First-principles data

According to r2SCAN+rVV10, amorphous boron-carbon-nitrogen-hydrogen (60 at.% B, 17 at.% C, 15 at.% N and 8 at.% H, density 2.468 g/cm³) (remark: a learned potential made the glass) has a scalar pressure P of 3.7 GPa.

At the r2SCAN+rVV10 level, amorphous silicon-carbon-hydrogen (25 at.% Si, 48 at.% C and 27 at.% H, density 2.115 g/cm³) (remark: a learned potential made the glass) shows a scalar pressure P of -2.4 GPa.